DFT results

1. FeAl (space group Pm-3m), +2% uniaxial strain along [110]: PBEsol+DMFT electronic specific heat coefficient 11.766 mJ/(mol K²)
2. Ca₂Rh₂ZnSn₃ intermetallic (space group #8): r2SCAN meta-GGA energy above the ground-state hull 24 meV atom⁻¹, cohesive energy (E_coh) 3.93 eV per atom, DOS at EF 0.43 per eV per atom, bare Sommerfeld coefficient 8.16 mJ/(mol K²), crystallographic density Dx 6.86 g/cc, ΔHf (incl. SOC) -0.638 eV per atom
3. La₂MgIn₂ intermetallic (space group #127): r2SCAN meta-GGA energy above the ground-state hull 61 meV atom⁻¹, cohesive energy (E_coh) 3.40 eV per atom, DOS at EF 0.75 per eV per atom, bare Sommerfeld coefficient 8.80 mJ/(mol K²), crystallographic density Dx 5.72 g/cc
4. BaCeAu₂Sn₂ intermetallic (space group #164): r2SCAN meta-GGA cohesive energy (E_coh) 4.08 eV per atom, DOS at EF 0.47 per eV per atom, bare Sommerfeld coefficient 6.60 mJ/(mol K²), crystallographic density Dx 8.90 g/cc, ΔHf (incl. SOC) -0.858 eV per atom
5. Rh5AuAl4 (space group P4/mmm): r2SCAN meta-GGA energy above the ground-state hull 9 meV atom⁻¹, cohesive energy (E_coh) 5.42 eV per atom, DOS at EF 0.30 per eV per atom, bare Sommerfeld coefficient 7.1 mJ/(mol K²), crystallographic density Dx 9.91 g/cc, ΔHf (incl. SOC) -0.923 eV per atom
6. Bi2PdO4 (space group P4/ncc): r2SCAN meta-GGA Cv (T = 50 K) 38.5 J/(mol K), Cv (T = 100 K) 74.2 J/(mol K), Cv (T = 200 K) 121.1 J/(mol K), Cv (T = 298 K) 144.2 J/(mol K), Cv (T = 600 K) 165.9 J/(mol K), Cv (T = 1000 K) 171.5 J/(mol K)
7. HfNi4Pd (space group F-43m): r2SCAN meta-GGA energy above the ground-state hull 0.0 meV atom⁻¹, cohesive energy (E_coh) 5.28 eV per atom, DOS at EF 0.79 per eV per atom, bare Sommerfeld coefficient 11.16 mJ/(mol K²), crystallographic density Dx 11.43 g/cc, ΔHf (incl. SOC) -0.434 eV per atom
8. nickel titanium sulfide (NiTi₄S₈) (space group #12): PBEsol+DMFT at 600 K with a fixed double counting relative DMFT spectral weight of the magnetic ions at the poorer gap edge (taken as 0 for no gap or a gap set by a wide band) 0.00 %, electronic heat capacity coefficient by DMFT 12 mJ/(mol K²)
9. beryllium copper sulfide (BeCu₃S₄) (space group #215): PBEsol+DMFT electronic specific heat coefficient 8.728 mJ/(mol K²)
10. 3R-niobium diselenide (NbSe2) (space group #160): PBEsol+DMFT electronic specific heat coefficient 7.881 mJ/(mol K²); vs lab value: NbSe2 (P63/mmc): Sommerfeld coefficient = 20.49 mJ/(mol K²)
11. magnesium titanium sulfide (MgTi₂S₄) (space group #5): r2SCAN meta-GGA energy above the ground-state hull 72 meV atom⁻¹, cohesive energy (E_coh) 4.85 eV per atom, DOS at EF 0.22 per eV per atom, bare Sommerfeld coefficient 3.57 mJ/(mol K²), crystallographic density Dx 3.22 g/cc
12. Ca2RhPtP2 (space group Pmc21): a learned potential, quasi-harmonic to first order, at constant pressure, without any electrons' part, on a structure that the potential relaxed and DFT didn't MLIP-predicted specific heat at constant pressure at 300 K 138.0 J/(mol K)
13. Ru₃Zn intermetallic (space group #187): r2SCAN meta-GGA energy above the ground-state hull 37 meV atom⁻¹, cohesive energy (E_coh) 5.11 eV per atom, DOS at EF 0.50 per eV per atom, bare Sommerfeld coefficient 4.76 mJ/(mol K²), crystallographic density Dx 11.27 g/cc
14. iron cobalt boride (FeCoB₂) (space group #38): PBEsol+DMFT electronic specific heat coefficient 8.728 mJ/(mol K²)
15. Si–Y–O–N glass (23.1 at.% Si, 14.8 at.% Y, 49.7 at.% O and 12.4 at.% N): r2SCAN+rVV10 (remark: a learned potential made the glass) vibrational entropy S_vib at 300 K 1.94 k_B per atom, vibrational zero-point energy 89.5 meV atom⁻¹
16. titanium tungsten germanide (TiWGe₄) (space group #22): PBEsol+DMFT electronic specific heat coefficient 5.628 mJ/(mol K²)
17. erbium palladium arsenide (ErPdAs₂) (space group #129): PBEsol+DMFT (remark: not the ground state) electronic specific heat coefficient 5.644 mJ/(mol K²)
18. YScRhCu intermetallic (space group #216): r2SCAN meta-GGA energy above the ground-state hull 89 meV atom⁻¹, cohesive energy (E_coh) 4.94 eV per atom, DOS at EF 0.61 per eV per atom, bare Sommerfeld coefficient 5.80 mJ/(mol K²), crystallographic density Dx 6.70 g/cc
19. Ti₅NbZn₆ intermetallic (space group #71): r2SCAN meta-GGA energy above the ground-state hull 14 meV atom⁻¹, cohesive energy (E_coh) 3.46 eV per atom, DOS at EF 0.52 per eV per atom, bare Sommerfeld coefficient 14.8 mJ/(mol K²), crystallographic density Dx 6.51 g/cc
20. alpha-silver metavanadate (AgVO3): r2SCAN meta-GGA 50 K vibrational entropy 22.5 J/(mol K), 100 K vibrational entropy 52.0 J/(mol K), 200 K vibrational entropy 99.5 J/(mol K), 298 K vibrational entropy 135.0 J/(mol K), 600 K vibrational entropy 209.5 J/(mol K), 1000 K vibrational entropy 269.5 J/(mol K)
21. K₂PdBrCl₃ (space group #38): r2SCAN+rVV10 50 K vibrational entropy 43.4 J/(mol K), 100 K vibrational entropy 110.6 J/(mol K), 200 K vibrational entropy 209.3 J/(mol K), 298 K vibrational entropy 273.7 J/(mol K), 600 K vibrational entropy 392.7 J/(mol K), 1000 K vibrational entropy 480.9 J/(mol K)
22. Nb₆Mn₇ intermetallic (space group #166), (10-11)-oriented surface, 4.1-Å-thick slab: PBEsol+DMFT electronic specific heat coefficient 77.47 mJ/(mol K²)
23. EuRh2Ga8 (space group Pbam): r2SCAN meta-GGA energy above the ground-state hull 0.0 meV atom⁻¹, cohesive energy (E_coh) 3.81 eV per atom, DOS at EF 0.19 per eV per atom, bare Sommerfeld coefficient 4.8 mJ/(mol K²), crystallographic density Dx 8.05 g/cc
24. strontium nickel silicide (SrNi₂Si₂) (space group #70): r2SCAN meta-GGA energy above the ground-state hull 34 meV atom⁻¹, cohesive energy (E_coh) 4.64 eV per atom, DOS at EF 0.58 per eV per atom, bare Sommerfeld coefficient 6.80 mJ/(mol K²), crystallographic density Dx 5.01 g/cc